DFT results

With DFT-r2SCAN, we obtain for Rb2KHoF6 in P21/c, #14 a Fröhlich coupling constant α for electrons of 5.85, a hole Fröhlich parameter αh of 38.1 and an effective longitudinal optical phonon frequency of 31 meV. With DFT-r2SCAN, we obtain for CdZnS2 in Cm a Fröhlich coupling constant α for electrons of 0.557, an electron polaron binding energy of 22 meV, an e⁻ polaron eff. mass of 0.19 m₀, a hole Fröhlich parameter αh of 1.11, a polaronic binding energy of a hole of 43 meV and an effective longitudinal optical phonon frequency of 38 meV. With DFT-r2SCAN, we obtain for trigonal NaLiSO4 a Fröhlich coupling constant α for electrons of 3.87, an electron polaron binding energy of 205 meV, an e⁻ polaron eff. mass of 1.4 m₀ and an effective longitudinal optical phonon frequency of 50 meV. With r2SCAN+rVV10 and r2SCAN, we obtain for Ag3NbTe2S2 in Cmm2, #35 a Fröhlich coupling constant α for electrons of 0.279, an electron polaron binding energy of 7.1 meV, an e⁻ polaron eff. mass of 1.1 m₀, a hole Fröhlich parameter αh of 0.195, a polaronic binding energy of a hole of 4.9 meV and a m_pol (holes) of 0.53 m₀. Calculations on Ba2NH in R-3m with DFT-r2SCAN yield a Fröhlich coupling constant α for electrons of 2.30, an electron polaron binding energy of 134 meV, an e⁻ polaron eff. mass of 1.4 m₀ and an effective longitudinal optical phonon frequency of 56 meV. Calculations on YAuO3 in P21/m, #11 with DFT-r2SCAN yield a Fröhlich coupling constant α for electrons of 1.80, an electron polaron binding energy of 95 meV, an e⁻ polaron eff. mass of 1.7 m₀, a hole Fröhlich parameter αh of 2.33, a polaronic binding energy of a hole of 121 meV and a m_pol (holes) of 2.7 m₀. Calculations on Sr2ZnBiSb in Cmc21, #36 with r2SCAN+rVV10 and r2SCAN yield a Fröhlich coupling constant α for electrons of 0.264, an electron polaron binding energy of 4.7 meV, an e⁻ polaron eff. mass of 0.10 m₀, a hole Fröhlich parameter αh of 0.473, a polaronic binding energy of a hole of 8.3 meV and a m_pol (holes) of 0.29 m₀. Calculations on Sr2OI2 in Ibam with r2SCAN+rVV10 and r2SCAN yield a Fröhlich coupling constant α for electrons of 2.95, an electron polaron binding energy of 71 meV, an e⁻ polaron eff. mass of 0.92 m₀ and an effective longitudinal optical phonon frequency of 23 meV. With r2SCAN+rVV10 and r2SCAN, we obtain for InSbSe3 in Pnma, #62 a Fröhlich coupling constant α for electrons of 1.06, an electron polaron binding energy of 20 meV, an e⁻ polaron eff. mass of 0.45 m₀ and an effective longitudinal optical phonon frequency of 19 meV. With r2SCAN+rVV10 and r2SCAN, we obtain for MgCd4Se5 in R3m, #160 a Fröhlich coupling constant α for electrons of 0.447, an electron polaron binding energy of 12 meV, an e⁻ polaron eff. mass of 0.13 m₀, a hole Fröhlich parameter αh of 1.22, a polaronic binding energy of a hole of 34 meV and a m_pol (holes) of 1.3 m₀. Calculations on K4CdV5O15Cl in P4, #75 with DFT-r2SCAN yield a Fröhlich coupling constant α for electrons of 14.2, a hole Fröhlich parameter αh of 12.1 and an effective longitudinal optical phonon frequency of 36 meV. With DFT-r2SCAN, we obtain for SrWON2 in P1, #1 a Fröhlich coupling constant α for electrons of 1.28, an electron polaron binding energy of 88 meV, an e⁻ polaron eff. mass of 0.88 m₀, a hole Fröhlich parameter αh of 1.59, a polaronic binding energy of a hole of 110 meV and a m_pol (holes) of 1.5 m₀. Calculations on ZnInGaTeSe3 in P1 with r2SCAN+rVV10 and r2SCAN yield a Fröhlich coupling constant α for electrons of 0.396, an electron polaron binding energy of 10 meV, an e⁻ polaron eff. mass of 0.17 m₀, a hole Fröhlich parameter αh of 0.756, a polaronic binding energy of a hole of 19 meV and an effective longitudinal optical phonon frequency of 25 meV. With DFT-r2SCAN, we obtain for Ca4YO(BO3)3 in Cm, #8 a Fröhlich coupling constant α for electrons of 2.95, an electron polaron binding energy of 192 meV, an e⁻ polaron eff. mass of 1.3 m₀, a hole Fröhlich parameter αh of 6.59 and an effective longitudinal optical phonon frequency of 62 meV. Calculations on Ag3CuIn4Te8 in P-4 with r2SCAN+rVV10 and r2SCAN yield a Fröhlich coupling constant α for electrons of 0.111, an electron polaron binding energy of 2.2 meV, an e⁻ polaron eff. mass of 0.058 m₀, a hole Fröhlich parameter αh of 0.276, a polaronic binding energy of a hole of 5.6 meV and an effective longitudinal optical phonon frequency of 20 meV. Calculations on CoAsS in Pca21, #29 with DFT-r2SCAN yield a Fröhlich coupling constant α for electrons of 0.313, an electron polaron binding energy of 12 meV, an e⁻ polaron eff. mass of 3.1 m₀ and an effective longitudinal optical phonon frequency of 39 meV.